Calculated properties

MgZr3Ti2 (P4/mmm) | r2SCAN+SOC | conventional cell volume (Z = 1): 127.6 Å³
vanadium monosulfide (Pmmn) | r2SCAN+rVV10 | conventional cell volume: 62.76 Å³ | number of atoms in the cell: 4 | volume per atom: 15.69 Å³
NiAs-type PtSn (P63/mmc) | GGA-PBEsol | unit cell volume (Z = 2): 80.16 Å³
VCoNiSi6 (I4mm) | SevenNet-l3i5 (machine-learned potential) | conventional cell volume: 248.7 Å³ | number of formula units Z: 2 | volume per atom: 13.82 Å³
carbon disulfide (P42/mnm) | rev-vdW-DF2 | volume of the unit cell: 159.7 Å³ | number of formula units Z: 2
Sc2AlN3 (R3) | GGA-PBE | unit cell volume (hexagonal axes): 453.1 Å³ | number of atoms in the cell: 36 | volume per atom: 12.59 Å³
cubic BaFeO3 | r2SCAN+rVV10 | unit-cell volume: 60.46 Å³ | number of formula units Z: 1 | volume per atom: 12.09 Å³
Nb3Mo3RuIr (Pmm2) | HSE | unit cell volume: 127.1 Å³ | number of atoms in the cell: 8
NpIn3 (Pm-3m) | r²SCAN | cell volume: 99.80 Å³ | number of formula units Z: 1 | volume per atom: 24.95 Å³
fluorite-type LuH2 (Fm-3m) | optPBE-vdW | unit cell volume (Z = 4): 127.2 Å³
B2 CoGa (Pm-3m) | PET-OMat-S (machine-learned potential) | unit-cell volume (2 atoms): 23.96 Å³
BaSe2 (P63/mmc) | HSE06+D3 | cell volume (6 atoms): 226.0 Å³
HfZrN2 (P-6m2) | GGA-PBEsol | volume of the unit cell: 46.32 Å³ | number of atoms in the cell: 4
BaNi3Ag2 (P6/mmm) | GGA-PBEsol | unit-cell volume: 103.3 Å³ | number of formula units Z: 1 | volume per atom: 17.21 Å³
Mg2Cd2HgS5 (R3m) | PET-MAD-S 1.6 (machine-learned potential) | unit-cell volume (hexagonal axes): 733.3 Å³ | number of formula units Z: 3
Na2OsNbO6 (R-3) | r²SCAN | volume of the unit cell (hexagonal axes, Z = 3): 344.7 Å³ | volume per atom: 11.49 Å³
GaSeCl (Pmmn) | r2SCAN+D3(BJ) | unit cell volume (Z = 2): 133.5 Å³
KCrOsO6 (P312) | GGA-PBEsol (remark: not the ground state; doubtful) | unit cell volume: 130.7 Å³ | number of atoms in the cell: 9
Hf4NbMoC2N4 (P1) | GGA-PBEsol | unit cell volume (12 atoms): 134.1 Å³
Ru2Ni (P63/mmc) | GGA-PBEsol | unit cell volume (Z = 2): 75.07 Å³
SrLiIn4Pd2 (Immm) | GGA-PBEsol | conventional cell volume: 346.4 Å³ | number of formula units Z: 2 | volume per atom: 21.65 Å³
PbZn2SeTe2 (Cm) | MACE-MPA-0 (machine-learned potential) | cell volume V: 769.1 Å³ | number of atoms in the cell: 24 | volume per atom: 32.05 Å³
Sn2AsF (Pmn21) | rev-vdW-DF2 | unit cell volume (8 atoms): 203.4 Å³
Nd2TiN2S2 (Fmm2) | r²SCAN | conventional cell volume (Z = 4): 475.7 Å³ | volume per atom: 16.99 Å³
TaNb2W3 (P4/mmm) | optB88-vdW | volume of the unit cell: 101.8 Å³ | number of atoms in the cell: 6
LaLuSc2O6 (P-3m1) | GGA-PBE | unit cell volume (10 atoms): 143.2 Å³
iridium oxide (R-3m) | rev-vdW-DF2 | volume of the unit cell (hexagonal axes, Z = 3): 107.9 Å³
rhombohedral bismuth (R-3m) | r2SCAN+D4 | unit-cell volume (hexagonal axes, 6 atoms): 215.6 Å³
Ag2ZnSiTe4 (I-4) | optB88-vdW+U | unit cell volume (Z = 2): 486.1 Å³ | volume per atom: 30.38 Å³
C49 zirconium disilicide | r2SCAN+rVV10 | unit cell volume (12 atoms): 199.7 Å³
Ru2PdNiSi2 (P-6m2) | GGA-PBE | unit cell volume (6 atoms): 78.27 Å³
HfZrSiGeO8 (I-4m2) | MACE-MPA-0 (machine-learned potential) | unit cell volume: 278.9 Å³ | number of formula units Z: 2